Task: estimate the r2SCAN meta-GGA result for Ru4YSi2 (No. 136).
Answer: bulk modulus 217 GPa